Simulation summary

## tetragonal Al3As2Bi (space group I-4m2)
PBEsol results
unit-cell volume: 306.9 Å³
number of formula units Z: 2
volume per atom: 25.58 Å³

## Y4SbP2Se (space group P2/m)
BEEF-vdW results
unit-cell volume: 199.4 Å³
number of formula units Z: 1

## 1T-TiSe2 (space group P-3m1)
optB88-vdW results
unit-cell volume: 67.36 Å³
number of atoms in the cell: 3

## Na2KS3 (space group Amm2)
PET-OMAD-S (machine-learned potential) results
unit-cell volume (24 atoms): 593.1 Å³

## rhombohedral V2S3 (space group R-3c)
r²SCAN results
unit-cell volume (hexagonal axes, 30 atoms): 466.6 Å³

## tetragonal Mg2CdZnO4 (space group P4mm)
MACE-MPA-0 (machine-learned potential) results
unit-cell volume: 88.82 Å³
number of formula units Z: 1
volume per atom: 11.10 Å³

## epsilon-Fe
PBE results
unit-cell volume (2 atoms): 20.39 Å³
volume per atom: 10.20 Å³

## monoclinic TiWNi4 (space group C2/m)
PET-OMat-S (machine-learned potential) results
unit-cell volume (Z = 2): 148.2 Å³
volume per atom: 12.35 Å³